Slack's formula on r2SCAN's elastic constants predicts that O4SnZr (space group Pmmm) has a lattice thermal conductivity at 300 K from the Slack model of 11.9 W/m-K.
Slack's formula on r2SCAN's elastic constants predicts that zinc-blende BeS (space group F-43m) has a lattice thermal conductivity at 300 K from the Slack model of 76.4 W/m-K.